Q: What does PBEsol give for TiPt2Al (P4/mmm)?
A: The volume of the conventional unit cell is 58.23 Å³ and the number of formula units Z is 1.

Q: What does r²SCAN give for Pt₅Fe₄Nb (No. 123)?
A: The volume of the conventional unit cell (Z = 1) is 143.8 Å³.

Task: estimate the r²SCAN+rVV10 result for CsCuTe (Cmcm).
Answer: unit cell volume 470.4 Å³ and number of formula units Z 4

Task: estimate the r²SCAN result for Au₉MgRb₂ (No. 25).
Answer: volume of the conventional unit cell 266.8 Å³ and number of formula units Z 1

Q: What does r²SCAN give for ZnSiAs2 (Pna21)?
A: The volume of the conventional unit cell is 343.7 Å³ and the number of atoms in the cell is 16.

Task: estimate the r²SCAN+rVV10 result for Be₃CdSe₄ (No. 33).
Answer: unit cell volume (Z = 8) 1240 Å³ and volume per atom 19.37 Å³

Q: What does PBEsol give for In₆NI₃ (No. 225)?
A: The volume of the conventional unit cell is 1366 Å³ and the number of formula units Z is 4.

Task: estimate the PBEsol result for MnZrGeC (No. 187).
Answer: conventional cell volume (Z = 2) 105.7 Å³

Task: estimate the r²SCAN+rVV10 result for CrNbSe5 (P21/m).
Answer: conventional cell volume (Z = 2) 302.7 Å³

Q: What does r²SCAN give for Pb₃S₂Te (No. 12)?
A: The cell volume (12 atoms) is 353.1 Å³ and the volume per atom is 29.43 Å³.

Task: estimate the r²SCAN result for rock-salt cerium phosphide.
Answer: unit cell volume 208.1 Å³ and number of formula units Z 4

Task: estimate the PBEsol result for VSiO₂ (No. 166).
Answer: volume of the conventional unit cell (hexagonal axes, Z = 3) 114.1 Å³

Task: estimate the r²SCAN result for Np₂KCsO₇ (No. 123).
Answer: unit cell volume 192.6 Å³ and number of formula units Z 1

Q: What does MACE-MPA-0 (machine-learned potential) give for rutile TiO2 (P42/mnm)?
A: The unit cell volume is 64.08 Å³ and the number of formula units Z is 2.

Task: estimate the PET-OMat-S (machine-learned potential) result for Zn₇S₄Te₃ (No. 160).
Answer: cell volume (hexagonal axes) 1009 Å³ and number of formula units Z 3

Task: estimate the r²SCAN result for Nb4C3N (Pm-3m).
Answer: unit-cell volume (8 atoms) 88.91 Å³